DFT results

r2SCAN meta-GGA run on FeAsS [P21/c], at 300 K finished: upper cut-off frequency enclosing 50% of the integrated spectral thermal conductivity κ(ω) for 100 nm grains = 132 cm-1, upper cut-off frequency enclosing 90% of the integrated spectral thermal conductivity κ(ω) for 100 nm grains = 250 cm-1
r2SCAN+U run on Mn2InTaO6 [R3], at a temperature of 600 K finished: upper cut-off frequency enclosing 50% of the integrated spectral thermal conductivity κ(ω) for 100 nm grains = 64 cm-1, upper cut-off frequency enclosing 90% of the integrated spectral thermal conductivity κ(ω) for 100 nm grains = 193 cm-1
r2SCAN meta-GGA run on BaScS2F [P4/mmm], at a temperature of 600 K finished: upper cut-off frequency enclosing 50% of the integrated spectral thermal conductivity κ(ω) for 100 nm grains = 170 cm-1, upper cut-off frequency enclosing 90% of the integrated spectral thermal conductivity κ(ω) for 100 nm grains = 294 cm-1
r2SCAN+U run on β-CrPO4, at a temperature of 600 K finished: upper cut-off frequency enclosing 50% of the integrated spectral thermal conductivity κ(ω) for 100 nm grains = 144 cm-1, upper cut-off frequency enclosing 90% of the integrated spectral thermal conductivity κ(ω) for 100 nm grains = 315 cm-1
r2SCAN meta-GGA run on Hf2TiNi2Rh2As4 [Pm], at a temperature of 300 K finished: upper cut-off frequency enclosing 50% of the integrated spectral thermal conductivity κ(ω) for 100 nm grains = 56 cm-1, upper cut-off frequency enclosing 90% of the integrated spectral thermal conductivity κ(ω) for 100 nm grains = 104 cm-1
r2SCAN+U run on MnCrSb2O8 [Cmmm], at 300 K finished: upper cut-off frequency enclosing 50% of the integrated spectral thermal conductivity κ(ω) for 100 nm grains = 141 cm-1, upper cut-off frequency enclosing 90% of the integrated spectral thermal conductivity κ(ω) for 100 nm grains = 308 cm-1
r2SCAN meta-GGA run on BaGeN2 [Cmce], at a temperature of 300 K finished: upper cut-off frequency enclosing 50% of the integrated spectral thermal conductivity κ(ω) for 100 nm grains = 70 cm-1, upper cut-off frequency enclosing 90% of the integrated spectral thermal conductivity κ(ω) for 100 nm grains = 381 cm-1
r2SCAN+rVV10 run on Ba4TeSeI2 [P2/m], at a temperature of 300 K finished: upper cut-off frequency enclosing 50% of the integrated spectral thermal conductivity κ(ω) for 100 nm grains = 49 cm-1, upper cut-off frequency enclosing 90% of the integrated spectral thermal conductivity κ(ω) for 100 nm grains = 79 cm-1
r2SCAN meta-GGA run on SrCa2F6 [I4/mmm], at a temperature of 600 K finished: upper cut-off frequency enclosing 50% of the integrated spectral thermal conductivity κ(ω) for 100 nm grains = 99 cm-1, upper cut-off frequency enclosing 90% of the integrated spectral thermal conductivity κ(ω) for 100 nm grains = 257 cm-1
r2SCAN meta-GGA run on YSb5O12 [R-3m], at a temperature of 300 K finished: upper cut-off frequency enclosing 50% of the integrated spectral thermal conductivity κ(ω) for 100 nm grains = 106 cm-1, upper cut-off frequency enclosing 90% of the integrated spectral thermal conductivity κ(ω) for 100 nm grains = 644 cm-1
r2SCAN+rVV10 run on SiSe [Cmc21], at 600 K finished: upper cut-off frequency enclosing 50% of the integrated spectral thermal conductivity κ(ω) for 100 nm grains = 97 cm-1, upper cut-off frequency enclosing 90% of the integrated spectral thermal conductivity κ(ω) for 100 nm grains = 281 cm-1
r2SCAN meta-GGA run on BeZnSi2As4 [I-4], at 600 K finished: upper cut-off frequency enclosing 50% of the integrated spectral thermal conductivity κ(ω) for 100 nm grains = 74 cm-1, upper cut-off frequency enclosing 90% of the integrated spectral thermal conductivity κ(ω) for 100 nm grains = 156 cm-1
r2SCAN meta-GGA run on CuPS3 [P4_2/mnm], at a temperature of 600 K finished: upper cut-off frequency enclosing 50% of the integrated spectral thermal conductivity κ(ω) for 100 nm grains = 41 cm-1, upper cut-off frequency enclosing 90% of the integrated spectral thermal conductivity κ(ω) for 100 nm grains = 78 cm-1
r2SCAN+U run on Ba3Zr2VO9 [C2/m], at 600 K finished: upper cut-off frequency enclosing 50% of the integrated spectral thermal conductivity κ(ω) for 100 nm grains = 108 cm-1, upper cut-off frequency enclosing 90% of the integrated spectral thermal conductivity κ(ω) for 100 nm grains = 292 cm-1
r2SCAN meta-GGA run on orthorhombic Sr2Ge [Pnma], at a temperature of 600 K finished: upper cut-off frequency enclosing 50% of the integrated spectral thermal conductivity κ(ω) for 100 nm grains = 43 cm-1, upper cut-off frequency enclosing 90% of the integrated spectral thermal conductivity κ(ω) for 100 nm grains = 117 cm-1
r2SCAN meta-GGA run on zircon-type HoVO4, at a temperature of 300 K finished: upper cut-off frequency enclosing 50% of the integrated spectral thermal conductivity κ(ω) for 100 nm grains = 78 cm-1, upper cut-off frequency enclosing 90% of the integrated spectral thermal conductivity κ(ω) for 100 nm grains = 295 cm-1
r2SCAN meta-GGA run on Mg2Al3CrS8 [R-3m], at a temperature of 300 K finished: upper cut-off frequency enclosing 50% of the integrated spectral thermal conductivity κ(ω) for 100 nm grains = 97 cm-1, upper cut-off frequency enclosing 90% of the integrated spectral thermal conductivity κ(ω) for 100 nm grains = 260 cm-1
r2SCAN meta-GGA run on omeiite (OsAs2) [Pnnm], at a temperature of 600 K finished: upper cut-off frequency enclosing 50% of the integrated spectral thermal conductivity κ(ω) for 100 nm grains = 114 cm-1, upper cut-off frequency enclosing 90% of the integrated spectral thermal conductivity κ(ω) for 100 nm grains = 213 cm-1
r2SCAN meta-GGA run on Tb3WO6(BO3) [P6_3], at a temperature of 300 K finished: upper cut-off frequency enclosing 50% of the integrated spectral thermal conductivity κ(ω) for 100 nm grains = 57 cm-1, upper cut-off frequency enclosing 90% of the integrated spectral thermal conductivity κ(ω) for 100 nm grains = 204 cm-1
r2SCAN meta-GGA run on Ti2Ni2InSb [I-42d], at a temperature of 300 K finished: upper cut-off frequency enclosing 50% of the integrated spectral thermal conductivity κ(ω) for 100 nm grains = 81 cm-1, upper cut-off frequency enclosing 90% of the integrated spectral thermal conductivity κ(ω) for 100 nm grains = 133 cm-1
r2SCAN meta-GGA run on Nd2Ta2O7Cl2 [C2/m], at a temperature of 600 K finished: upper cut-off frequency enclosing 50% of the integrated spectral thermal conductivity κ(ω) for 100 nm grains = 79 cm-1, upper cut-off frequency enclosing 90% of the integrated spectral thermal conductivity κ(ω) for 100 nm grains = 356 cm-1
r2SCAN+rVV10 run on CrVS4 [P-6m2], at a temperature of 300 K finished: upper cut-off frequency enclosing 50% of the integrated spectral thermal conductivity κ(ω) for 100 nm grains = 131 cm-1, upper cut-off frequency enclosing 90% of the integrated spectral thermal conductivity κ(ω) for 100 nm grains = 221 cm-1
r2SCAN+rVV10 run on ordered In0.2Al0.8Sb [Imm2], at a temperature of 600 K finished: upper cut-off frequency enclosing 50% of the integrated spectral thermal conductivity κ(ω) for 100 nm grains = 62 cm-1, upper cut-off frequency enclosing 90% of the integrated spectral thermal conductivity κ(ω) for 100 nm grains = 115 cm-1
r2SCAN meta-GGA run on jeppeite (K2Ti6O13), at a temperature of 300 K finished: upper cut-off frequency enclosing 50% of the integrated spectral thermal conductivity κ(ω) for 100 nm grains = 99 cm-1, upper cut-off frequency enclosing 90% of the integrated spectral thermal conductivity κ(ω) for 100 nm grains = 335 cm-1
r2SCAN+U run on Mn2FeF6 [P4_2/mnm], at a temperature of 300 K finished: upper cut-off frequency enclosing 50% of the integrated spectral thermal conductivity κ(ω) for 100 nm grains = 88 cm-1, upper cut-off frequency enclosing 90% of the integrated spectral thermal conductivity κ(ω) for 100 nm grains = 199 cm-1
r2SCAN+rVV10 run on Rb3Ce2YTe6 [C2/m], at a temperature of 300 K finished: upper cut-off frequency enclosing 50% of the integrated spectral thermal conductivity κ(ω) for 100 nm grains = 48 cm-1, upper cut-off frequency enclosing 90% of the integrated spectral thermal conductivity κ(ω) for 100 nm grains = 85 cm-1
r2SCAN+rVV10 run on WMoSe2S2 [P-3m1], at a temperature of 300 K finished: upper cut-off frequency enclosing 50% of the integrated spectral thermal conductivity κ(ω) for 100 nm grains = 105 cm-1, upper cut-off frequency enclosing 90% of the integrated spectral thermal conductivity κ(ω) for 100 nm grains = 144 cm-1
r2SCAN+rVV10 run on LaScSe3 [Pnma], at a temperature of 300 K finished: upper cut-off frequency enclosing 50% of the integrated spectral thermal conductivity κ(ω) for 100 nm grains = 66 cm-1, upper cut-off frequency enclosing 90% of the integrated spectral thermal conductivity κ(ω) for 100 nm grains = 160 cm-1
r2SCAN meta-GGA run on Ca3MgSn2 [Ibam], at a temperature of 300 K finished: upper cut-off frequency enclosing 50% of the integrated spectral thermal conductivity κ(ω) for 100 nm grains = 53 cm-1, upper cut-off frequency enclosing 90% of the integrated spectral thermal conductivity κ(ω) for 100 nm grains = 196 cm-1
r2SCAN+rVV10 run on BaAgAuGeSe4 [C2], at a temperature of 300 K finished: upper cut-off frequency enclosing 50% of the integrated spectral thermal conductivity κ(ω) for 100 nm grains = 29 cm-1, upper cut-off frequency enclosing 90% of the integrated spectral thermal conductivity κ(ω) for 100 nm grains = 80 cm-1
r2SCAN meta-GGA run on Na3AlAs2 [Ibam], at 300 K finished: upper cut-off frequency enclosing 50% of the integrated spectral thermal conductivity κ(ω) for 100 nm grains = 58 cm-1, upper cut-off frequency enclosing 90% of the integrated spectral thermal conductivity κ(ω) for 100 nm grains = 278 cm-1
r2SCAN+U run on NiPt(BO3)2 [R-3], at 300 K finished: upper cut-off frequency enclosing 50% of the integrated spectral thermal conductivity κ(ω) for 100 nm grains = 117 cm-1, upper cut-off frequency enclosing 90% of the integrated spectral thermal conductivity κ(ω) for 100 nm grains = 271 cm-1